trigonal In$_2$Cu$_2$Co [#156], at 16 gigapascals by PBEsol → frequency of the lowest Γ-point optical mode (negative values denote imaginary frequencies) 118.8 cm⁻¹
tetragonal Sn$_4$NiPd [#123], at 6 gigapascals by PBEsol → frequency of the lowest Γ-point optical mode (negative values denote imaginary frequencies) 82.63 cm⁻¹
VRhSb [F-43m] by PBEsol → frequency of the lowest Γ-point optical mode (negative values denote imaginary frequencies) 201.8 cm⁻¹
rhombohedral ZnNaSeH [#166] by PBEsol → frequency of the lowest Γ-point optical mode (negative values denote imaginary frequencies) 48.62 cm⁻¹, direction-averaged optical dielectric constant 5.226, mean long-wavelength refractive index 2.286, birefringence (n$_e$ − n$_o$) -0.292
rhombohedral ordered Ba$_{0.8}$Ca$_{0.2}$S [#166] by r2SCAN → frequency of the lowest Γ-point optical mode (negative values denote imaginary frequencies) 46.50 cm⁻¹
tetragonal VNi$_2$AgS$_4$ [#111], uniaxial [110] strain of +2.4%, laterally clamped by r2SCAN → frequency of the lowest Γ-point optical mode (negative values denote imaginary frequencies) 57.06 cm⁻¹
monoclinic MgSbTe$_2$Br [#12], constrained to the MgSbSe$_2$Br lattice by HSE06 → frequency of the lowest Γ-point optical mode (negative values denote imaginary frequencies) 40.31 cm⁻¹
orthorhombic Nb$_3$B$_4$ [#71], shear strain of +1.5% between the [010] and [001] directions by PBEsol → frequency of the lowest Γ-point optical mode (negative values denote imaginary frequencies) 199.8 cm⁻¹
D03 triiron aluminide, +2% (001) biaxial strain by PBEsol → frequency of the lowest Γ-point optical mode (negative values denote imaginary frequencies) 200.2 cm⁻¹
tetragonal AuLa$_2$LiO$_2$Te$_2$ [#115], +0.75% (001) biaxial strain by PBEsol → frequency of the lowest Γ-point optical mode (negative values denote imaginary frequencies) 38.25 cm⁻¹
rhombohedral HgNa$_2$Cs$_2$Sb$_2$ [#166], constrained to the Cs$_2$Na$_2$HgAs$_2$ lattice by r2SCAN → frequency of the lowest Γ-point optical mode (negative values denote imaginary frequencies) 26.35 cm⁻¹
tetragonal V$_2$Si [#140] by PBEsol → frequency of the lowest Γ-point optical mode (negative values denote imaginary frequencies) 136.9 cm⁻¹